Simulation summary

crystal, space group, case, functional, remark, result, expt.
NiCaBN, "P4/nmm, no. 129", -, r2SCAN, -, density 4.40 g/cm^3; energy above the convex hull of competing phases -59 meV atom⁻¹; cohesive energy Ec 5.41 eV atom⁻¹; density of states at the Fermi energy 0.12 per eV per atom, "density = 4.309 g/cm³ (tetragonal, from X-ray cell)"
strontium aluminum molybdenum oxide (Sr₄Al₆MoO₁₆), "I4̄m2, no. 119", -, r2SCAN, -, EFG Vzz (Sr) 10.6 ×10²¹ V/m²; EFG asymmetry parameter η at the Sr site 0.10; Sr quadrupolar coupling constant CQ (absolute value) 77.9 MHz; Sr NQR frequency ν_NQR (highest line) 13.0 MHz; EFG Vzz (Mo) -2.53 ×10²¹ V/m²; EFG asymmetry parameter η at the Mo site 0.00, -
Mg₃Ga₂Al₃ intermetallic, "P6₃/mmc, no. 194", -, r2SCAN, -, spectral reflectance R(λ) at 450 nm 81 %; spectral reflectance R(λ) at 550 nm 80 %; spectral reflectance R(λ) at 633 nm 77 %; spectral reflectance R(λ) at 650 nm 77 %, -
SrGeF6, R-3m, -, r2SCAN, -, volume per atom 12.4 A^3/atom, -
barium gold germanide (Ba₃Au₄Ge₄), "Immm, no. 71", -, r2SCAN, -, electron occupation of the 4p subshell per germanium atom 3.4; EF-referenced center of mass of the occupied Ge 4p partial DOS -2.57 eV, -
Ta₄Nb₃Cr intermetallic, "P4/mmm, no. 123", -, r2SCAN, -, Ta 5d PDOS at EF (states/eV/Ta atom) 0.91; Nb 4d PDOS at EF (states/eV/Nb atom) 1.07; Cr 3d PDOS at EF (states/eV/Cr atom) 1.20, -
MnPdAu₂ intermetallic, "I4̄m2, no. 119", -, r2SCAN, -, magnitude of ms(Mn) with SOC 4.27 μB; total spin magnetic moment with spin-orbit coupling 4.50 μB per formula unit, -
barium copper silicide (BaCuSi), "P6₃/mmc, no. 194", -, MACE-MPA-0 (machine-learned potential), -, volume per atom 25.4 A^3/atom, -
BaAu11Ga, C2/m, -, r2SCAN, -, density of states at the Fermi level 0.26 per eV per atom, -
B₄C(010) [Cm] on an AgInTe₂(110) [I4̄2d] substrate, -, -, r²SCAN+rVV10 with HSE06 band edges, -, valence-band edge of B₄C above that of AgInTe₂ -1.19 eV; conduction-band edge of B₄C above that of AgInTe₂ 1.80 eV, -
BaGe (barium monogermanide), "Cmcm, no. 63", (0 1 0) slab, r2SCAN, -, surface energy 0.29 J/m^2, -
molybdenum chromium carbide (Mo₂Cr₃C₂), "C2/m, no. 12", -, r2SCAN, -, magnetization 0.12 T; degree of spin polarisation at the Fermi energy 14 %, -
Co₈Al intermetallic, "I4/mmm, no. 139", "(1 0 0) slab, slab thickness = 11.1 Å", r2SCAN, -, magnetic moment 1.57 Bohr magnetons per atom, -
Bi₂Sr₂O₂Se₃, "C2/m, no. 12", "F on the Se site (F_Se), Wyckoff position 4i (0.37, 0, 0.29), at the chemical potential limit that most favours the defect", r²SCAN with HSE06 band edges, further charges may be stable, energy of formation for net charge 0 with the electron chemical potential at the VBM 1.50 eV; energy of formation for net charge -1 with the electron chemical potential at the VBM 2.45 eV, -
AgSbS, "Pnma, no. 62", -, r²SCAN+rVV10 shifted to the HSE06 gap, -, refractive index along the a axis at 589 nm 3.28; real part of the refractive index for E ∥ b at 589 nm 3.40; refractive index along the c axis at 589 nm 3.63, -
MnFe₂Ir intermetallic, "P4/mmm, no. 123", -, r2SCAN, -, Mn 3d PDOS at EF (states/eV/Mn atom) 0.17; Fe 3d PDOS at EF (states/eV/Fe atom) 0.61; Ir 5d PDOS at EF (states/eV/Ir atom) 0.25, -
Ca2In6Sn, P-3m1, -, r2SCAN, -, hyperbolic bandwidth 0.00 eV; ⟨ε2^inter⟩ (800–2500 nm) 59, -
Li₂NaAsBr₆, "R3, no. 146", -, r²SCAN+rVV10 shifted to the HSE06 gap, -, RI (long-wavelength limit) 2.14; optical permittivity ε_opt 4.57; n(589 nm) 2.26; birefringence Δn at long wavelengths 0.011; birefringence Δn at 589 nm 0.016; Abbe number Vd 12, -
hafnium mercury boride (HfHgB), "P3̄m1, no. 164", -, r²SCAN+rVV10, -, heat of formation -0.61 eV atom⁻¹, -
CoₓRh₁₋ₓGa (x = 0.233), "Pm3̄m, no. 221", disordered solid solution, r2SCAN, -, heat of formation -0.59 eV atom⁻¹, -
magnesium cadmium selenide (Mg₂CdSe₃), "Cc, no. 9", "interstitial Mg (Mgᵢ), at the allowed chemical potentials that minimize its formation energy", r²SCAN+rVV10 with HSE06 band edges, further charges may be stable, energy of formation for net charge +2 with the electron chemical potential at the VBM -1.85 eV; energy of formation for net charge +1 with the electron chemical potential at the VBM 0.84 eV; energy of formation for net charge 0 with the electron chemical potential at the VBM 3.68 eV, -
SOCl₂ (sulfurous dichloride), "P2₁/c, no. 14", -, r²SCAN+rVV10, -, elastic constant C46 -1.9 GPa, -
NaCo(SO₄)F·2H₂O, "P2₁/m, no. 11", -, HSE06, -, optical permittivity ε_opt 2.35; refractive index 1.53; optical birefringence 0.040; electronic zero-frequency reflectivity R(0) 0.044; αe 10.1 Å³ per formula unit, -
luzonite-type In₀.₂₅Ga₀.₇₅P, -, missing In atom (v_In), r²SCAN with HSE06 band edges, further charges may be stable, ZPL for capture of a valence-band hole (initial charge state -3) 1.15 eV; Franck–Condon relaxation energy on hole trapping by the -3 charge state 0.16 eV; average vibrational quantum for hole capture by a center of charge -3 24 meV; lower bound on the Huang–Rhys factor S for hole capture in charge state -3 6.6; classical hole capture barrier from the configuration coordinate diagram (initial charge -3) 1.56 eV; vertical emission energy for radiative hole capture by the -3 state 0.99 eV, -
HfTi2Rh5, Pbam, -, r2SCAN, -, imaginary part of the interband dielectric function at 0.5 eV 47; imaginary part of the interband dielectric function at 0.75 eV 54; imaginary part of the interband dielectric function at 1 eV 43; imaginary part of the interband dielectric function at 1.25 eV 40; imaginary part of the interband dielectric function at 1.5 eV 34; imaginary part of the interband dielectric function at 2 eV 31, -
InSeS, "P2₁/c, no. 14", hole transport, HSE06 with spin–orbit coupling, -, maximum PF/τ at 300 K 8.5 ×10¹⁰ W/(m K² s); maximum PF/τ at 600 K 22 ×10¹⁰ W/(m K² s); maximum PF/τ at 900 K 34 ×10¹⁰ W/(m K² s), -
AcSCl, "F4̄3m, no. 216", -, BLYP+SOC, -, volume per atom 31.0 A^3/atom, -
MnCo, Pm-3m, "+4.5% uniaxial strain along [001], other dimensions held", MS1, -, theoretical energy band gap 0.00 eV, -
InTeS, "P2₁/c, no. 14", -, HSE06 with spin–orbit coupling, -, intrinsic S at 300 K -125 μV K⁻¹; intrinsic S at 600 K -30 μV K⁻¹; intrinsic S at 900 K -15 μV K⁻¹, -
NpLaLi₂O₂Se₂, "P4mm, no. 99", -, r2SCAN, -, electron occupation of the 5d subshell per lanthanum atom 1.2; centroid of the occupied La 5d PDOS (E_VBM = 0) -4.73 eV; electron occupation of the 4f subshell per lanthanum atom 0.2; centroid of the occupied La 4f PDOS (E_VBM = 0) -3.89 eV; electron occupation of the 6d subshell per neptunium atom 1.3; centroid of the occupied Np 6d PDOS (E_VBM = 0) -4.60 eV, -
"Fm-3m SrF2(111) on F-43m CuI(111)A, fit 2", -, -, r²SCAN+rVV10, -, interface separation energy 0.412 J/m^2; shortest nearest-neighbour distance across the interface 2.16 Å; interface dipole -1.35 eV, -
SrAl2(PO4)2F2, P212121, "neutral O vacancy, site 4a at 0.21 0.53 0.95, O-rich", r2SCAN, -, defect formation energy without geometry optimisation 5.71 eV; change in total magnetization 0.0 μB, -